Simulation summary

According to DFT (r2SCAN), ClLa₂Ni₂ (space group C2/m, monoclinic) has a cell volume V of 235.2 Å³ and a number of formula units Z of 2.
According to r2SCAN+rVV10, CuKO₂ (space group Cmcm, orthorhombic) has a conventional cell volume of 268.2 Å³ and a number of atoms in the cell of 16.
At the MACE-MPA-0+D3(BJ) (machine-learned potential) level, Al₂As₂GaSb (space group Imm2, orthorhombic) shows a unit cell volume of 293.6 Å³ and a number of atoms in the cell of 12.
At the DFT-PBEsol level, Ba2I3Br (space group P-3m1) shows a unit-cell volume of 225.8 Å³ and a number of formula units Z of 1.
At the DFT (r2SCAN) level, Au₃PdSn₄Sr₂ (space group P-4m2, tetragonal) shows a unit cell volume (10 atoms) of 246.9 Å³.
At the MACE-MPA-0 (machine-learned potential) level, TiNbSe2Te2 (space group Pm) shows a volume of the conventional unit cell of 163.5 Å³ and a number of atoms in the cell of 6.
According to DFT (r2SCAN), TiVO4 (space group P21/m) has a unit-cell volume (12 atoms) of 188.6 Å³ and a volume per atom of 15.72 Å³.
According to DFT-PBEsol, Al₂NbTi (space group I4/mmm, tetragonal) has a volume of the conventional unit cell of 128.1 Å³ and a number of atoms in the cell of 8.
At the MACE-MPA-0 (machine-learned potential) level, rock-salt GaN shows a volume of the unit cell of 77.55 Å³ and a number of formula units Z of 4.
According to DFT-PBE, Hf₃O₁₃Y₂Zr₂ (space group P1, triclinic) has a unit-cell volume (Z = 1) of 243.0 Å³.
According to DFT (LDA), Sn2C (space group Imma) has a unit-cell volume of 237.0 Å³ and a number of atoms in the cell of 12.
At the rigid-ion Morse (force field) level, O₈Si₂SnTi (space group P3m1, trigonal) shows a volume of the conventional unit cell (12 atoms) of 255.0 Å³.
According to SevenNet-0 (machine-learned potential), Au₃CaNi₂ (space group P6/mmm, hexagonal) has a volume of the unit cell of 110.2 Å³, a number of atoms in the cell of 6 and a volume per atom of 18.37 Å³.
At the DFT (r2SCAN) level, Li₂O₆SiTe (space group P-31c, trigonal) shows a unit-cell volume of 195.8 Å³ and a number of formula units Z of 2.
At the HISS level, C₂Mo₂Nb (space group R-3m, rhombohedral) shows a cell volume (hexagonal axes) of 174.5 Å³ and a number of formula units Z of 3.
At the DFT-PBEsol level, Br₅Cs₂IPb₂ (space group Cmmm, orthorhombic) shows a unit-cell volume (20 atoms) of 839.2 Å³.
At the r2SCAN+rVV10 level, YPTeS3 (space group P-1) shows a volume of the unit cell (Z = 2) of 320.8 Å³ and a volume per atom of 26.73 Å³.
According to DFT (r2SCAN), C₂InSiV₄ (space group P-6m2, hexagonal) has a volume of the conventional unit cell of 97.74 Å³, a number of formula units Z of 1 and a volume per atom of 12.22 Å³.
According to DFT (r2SCAN), Ba₂MgO₃ (space group C2/c, monoclinic) has a volume of the conventional unit cell of 849.1 Å³ and a number of formula units Z of 8.
According to r2SCAN+rVV10, Dy₂InTe (space group R-3m, rhombohedral) has a unit cell volume (hexagonal axes) of 345.1 Å³ and a number of atoms in the cell of 12.
At the PET-OMat-S (machine-learned potential) level, CuTiZr₂ (space group P4/mmm, tetragonal) shows a cell volume of 75.20 Å³, a number of atoms in the cell of 4 and a volume per atom of 18.80 Å³.
According to DFT (r2SCAN), Hf3TiN2 (space group Amm2) has a unit-cell volume of 175.2 Å³ and a number of formula units Z of 2.
According to DFT (LDA), 8H-CSi has a cell volume (Z = 8) of 162.9 Å³.
According to r2SCAN+U, Fe3AsO6 (space group R3) has a unit cell volume (hexagonal axes, 30 atoms) of 492.0 Å³.